Task: estimate the r²SCAN+U result for CaLa2MoO6 (P2_1/c).
Answer: modulus of rigidity 59.7 GPa, Young modulus 158 GPa, Poisson ratio 0.32, density 6.03 g/cm^3, bulk modulus B 146 GPa and universal anisotropy factor A_U 0.24

Q: What does DFT (r2SCAN) give for ScRhIrAl (F-43m)?
A: The modulus of rigidity is 106 GPa, the Young modulus is 269 GPa, the Poisson ratio is 0.27, the density is 10.3 g/cm^3, the bulk modulus B is 196 GPa and the universal anisotropy factor A_U is 0.00.

Task: estimate the r²SCAN+rVV10 result for SrIn2As2 (P6_3/mmc).
Answer: modulus of rigidity 33.2 GPa, Young modulus 82.2 GPa, Poisson ratio 0.24, density 5.52 g/cm^3, bulk modulus B 52.5 GPa and universal anisotropy factor A_U 0.01

Task: estimate the DFT (r2SCAN) result for Sc2SbSe (Pmma).
Answer: modulus of rigidity 47.5 GPa, Young modulus 118 GPa, Poisson ratio 0.24, density 5.11 g/cm^3, bulk modulus B 75.0 GPa and universal anisotropy factor A_U 0.41

Task: estimate the DFT (r2SCAN) result for Y8CuSe7 (Fm-3m).
Answer: modulus of rigidity 39.9 GPa, Young modulus 101 GPa, Poisson ratio 0.27, density 5.73 g/cm^3, bulk modulus B 73.8 GPa and universal anisotropy factor A_U 1.4

Q: What does r²SCAN+rVV10 give for C22H16N2O14 (P-1)?
A: The modulus of rigidity is 9.6 GPa, the Young modulus is 24.8 GPa, the Poisson ratio is 0.29, the density is 1.75 g/cm^3, the bulk modulus B is 16.9 GPa and the universal anisotropy factor A_U is 3.6.

Q: What does DFT (r2SCAN) give for Mg2CrIr5B2 (P4/mbm)?
A: The modulus of rigidity is 118 GPa, the Young modulus is 302 GPa, the Poisson ratio is 0.28, the density is 13.9 g/cm^3, the bulk modulus B is 232 GPa and the universal anisotropy factor A_U is 0.15.

Q: What does DFT (r2SCAN) give for Sr2Ag2Al3 (C2/m)?
A: The modulus of rigidity is 29.6 GPa, the Young modulus is 74.9 GPa, the Poisson ratio is 0.27, the density is 4.65 g/cm^3, the bulk modulus B is 52.1 GPa and the universal anisotropy factor A_U is 0.76.

Q: What does DFT (r2SCAN) give for Sr8GaAl2 (C2/m)?
A: The modulus of rigidity is 13.7 GPa, the Young modulus is 33.3 GPa, the Poisson ratio is 0.22, the density is 3.15 g/cm^3, the bulk modulus B is 19.3 GPa and the universal anisotropy factor A_U is 0.67.

Q: What does DFT (r2SCAN) give for NaPuMo2O8 (I-4)?
A: The modulus of rigidity is 34.6 GPa, the Young modulus is 89.9 GPa, the Poisson ratio is 0.30, the density is 6.15 g/cm^3, the bulk modulus B is 74.0 GPa and the universal anisotropy factor A_U is 0.57.

Q: What does r²SCAN+rVV10 give for RbYS2 (R-3m)?
A: The modulus of rigidity is 30.3 GPa, the Young modulus is 75.4 GPa, the Poisson ratio is 0.24, the density is 3.67 g/cm^3, the bulk modulus B is 48.7 GPa and the universal anisotropy factor A_U is 0.55.

Q: What does DFT (r2SCAN) give for Sc4Te4Se (I4/m)?
A: The modulus of rigidity is 36 GPa and the Young modulus is 88 GPa.